Simulation summary

- GeP2S6 (space group No. 146), T/K = 300: r2SCAN+rVV10 κ-weighted median phonon group velocity for transport along the least conductive direction 2.1 km s⁻¹, median relaxation time of heat-carrying phonons along the lowest-κ direction 34 ps
- AsGeTe (space group No. 52), T/K = 600: r2SCAN+rVV10 median vg (heat carriers, highest-κ direction) 1.3 km s⁻¹, median lifetime of heat-carrying phonons along the direction of highest thermal conductivity 10 ps
- AgF5Si (space group No. 15), T/K = 300: r2SCAN median vg (heat carriers, highest-κ direction) 2.5 km s⁻¹, median lifetime of heat-carrying phonons along the direction of highest thermal conductivity 0.48 ps
- BaGa2S2Se2 (space group No. 66), T/K = 600: r2SCAN+rVV10 κ-weighted median phonon group velocity for transport along the least conductive direction 1.4 km s⁻¹, median relaxation time of heat-carrying phonons along the lowest-κ direction 11 ps
- molybdenum(III) bromide (space group No. 193), T/K = 600: r2SCAN+U+rVV10 κ-weighted median phonon group velocity for transport along the least conductive direction 0.90 km s⁻¹, median relaxation time of heat-carrying phonons along the lowest-κ direction 3.5 ps
- 1T'-molybdenum(IV) telluride, T/K = 600: r2SCAN+rVV10 κ-weighted median phonon group velocity for transport along the least conductive direction 1.3 km s⁻¹, median relaxation time of heat-carrying phonons along the lowest-κ direction 33 ps
- monoclinic germanium monophosphide (space group No. 12), T/K = 600: r2SCAN+rVV10 κ-weighted median phonon group velocity for transport along the least conductive direction 0.85 km s⁻¹, median relaxation time of heat-carrying phonons along the lowest-κ direction 25 ps